Calculated properties

monoclinic Ba6RhAu3 (#14)
functional: r2SCAN
calculated band gap: 0.00 eV

orthorhombic Ag2SbAsS4 (#74)
functional: r2SCAN
shear modulus μ: 24.1 GPa
Young's modulus: 65.4 GPa
Poisson's ratio ν: 0.36
density: 5.58 g/cc
bulk modulus: 75.4 GPa
universal anisotropy index (5G_V/GR + KV/KR − 6): 0.05

monoclinic Ca2Zn2Ga (#12)
functional: r2SCAN
elastic modulus c46: 4.0 GPa

a-Ga0.12Ge0.24Te0.64
functional: r2SCAN+rVV10
remark: a learned potential made the glass
density: 5.392 g/cc
Young's modulus: 23.627 GPa
average atomic coordination: 2.870
average bond length: 2.683 angstrom
ΔE_form: -0.049 eV per atom

InW on amorphous HfO2
functional: r2SCAN with HSE06 band edges
remark: a learned potential made the glass; doubtful
p-type barrier height: 3.874 eV

hexagonal NaY3CuAu3Si4 (#194)
functional: PBEsol
E_form: -0.65 eV per atom

calcium ferrite-type MgAl2O4 (Pnma), interstitial Mg
functional: r2SCAN with HSE06 band edges
remark: further charges may be stable
number of singly occupied orbitals in the +2 charge state: 0.00
number of singly occupied orbitals in the +1 charge state: 1
number of singly occupied orbitals in the 0 charge state: 0.00

triclinic C9H11IO3 (#2)
functional: r2SCAN+rVV10
me* (DOS): 5.6 m₀
conduction-band effective DOS at room temperature: 3.3e+20 per cm³
splitting between the lowest and second-lowest conduction bands: 0.02 eV
effective mass of holes: 4.1 m₀
hole density-of-states effective mass: 4.7 m₀
Nv at room temperature: 2.6e+20 per cm³

tetragonal SrZrPd2 (#123)
functional: r2SCAN
remark: metallic, and in good metals electrons carry most of the heat
carrier thermal conductivity LσT at room temperature calculated with PBEsol: 39 W m-1 K-1
Pugh's ductility index (B/G): 2.55
P-wave velocity VP: 4.02 km/s
S-wave velocity VS: 2.04 km/s
mean sound speed: 2.29 km/s
Debye temperature: 243 K
glass limit of κ_lat: 0.57 W m-1 K-1

CoNiPt (Imm2)
functional: r2SCAN+SOC
Co orbital magnetic moment (spin quantization axis along b): 0.090 μ_B

orthorhombic RbCd2F5 (#71)
functional: r2SCAN
E_form: -2.60 eV per atom

Ti2TeS2 (P21/m)
functional: r2SCAN
net spin moment μS from a spin-orbit calculation: 0.23 μB per formula unit

cubic boron nitride (#216), substitutional C impurity at the N site paired with a substitutional Mg impurity at the B site
functional: r2SCAN
binding energy of the complex ((C_N–Mg_B)^{0} formed from C_N^{0} + Mg_B^{0}, positive means attraction): 1.41 eV
binding energy of the complex ((C_N–Mg_B)^{-1} formed from C_N^{0} + Mg_B^{-1}, positive means attraction): 0.66 eV
binding energy of the complex ((C_N–Mg_B)^{-2} formed from C_N^{-1} + Mg_B^{-1}, positive means attraction): -2.29 eV

YNiCdSi2 (I-4m2)
functional: r2SCAN
remark: without LO-TO splitting
top zone-centre optical mode: 470 1/cm

tetragonal Mg2Ag9Zn (#123)
functional: r2SCAN
ε2^inter(0.5 eV): 36
ε2^inter(0.75 eV): 9.9
ε2^inter(1 eV): 4.4
ε2^inter(1.25 eV): 2.4
ε2^inter(1.5 eV): 1.5
ε2^inter(2 eV): 0.86

trigonal Nb6CN5 (#162)
functional: rSCAN
DOS near EF (about ±0.4 eV): 0.283 states/eV per atom